Computed values

Compound	Symmetry	Case	Functional	Remark	Result
Ga2Te5	P21/c	-	AMSET without the carriers' screening of phonons (r2SCAN's bands fitted to HSE06's, with spin-orbit coupling)	-	S (AMSET, p = 10¹⁹ cm⁻³, T = 600 K) 492 μV/K; intrinsic hole–polar-phonon scattering rate at 600 K 163.7 per ps; relative contribution of polar optical phonons to hole scattering in the pure crystal at 600 K 75 %
K2AgPuCl8	No. 2	-	r2SCAN+U	-	magnetic moment 0.00 μB/atom
ordered Ba1.5Ca0.5Sn	No. 72	-	r²SCAN	-	convex hull distance ΔE_hull 58 meV per atom; cohesive energy 3.19 eV atom⁻¹; crystal density 4.44 g/cm³; energy of formation including the spin-orbit interaction -0.741 eV atom⁻¹
FePdPt2	P4/mmm	-1.5% uniaxial strain along [110]	HSE06	doubtful	spin polarization ratio near the Fermi energy -30.90 %
(10-14)-oriented TlPrTe2 surface	No. 166	Te termination above TlPr	r2SCAN+rVV10	-	outward shift δz of outer Te atoms with respect to mid-slab 0.01 Å
Ag2ZrP2	No. 164	-	HSE06	-	formation energy per atom -0.51 eV atom⁻¹
Hf2Zr3N4	No. 164	-	rSCAN	doubtful	density of states within about 0.2 eV of the Fermi energy 0.387 states/eV per atom
AgNbWO6	P-421m	-	HSE06	-	calculated minimum vertical band gap 3.849 eV; median optical transition energy 7.796 eV
Pb2ScBiO6	No. 225	-	DD-r2SCANH	-	calculated minimum vertical band gap 3.919 eV
TiGeO4	P21212	-	PET-OMat-S (machine-learned potential)	-	average lattice thermal conductivity at 300 K 7.226 W/(m K); isotropic average of the lattice thermal conductivity tensor at 300 K in the absence of isotopic disorder 7.294 W/(m K)
CuAlSeS	No. 9	-	r²SCAN	-	electron effective mass m* 0.21 mₑ
Pb3CdSe4	I4/mmm	at 4 GPa	LDA	-	calculated band gap 0.00 eV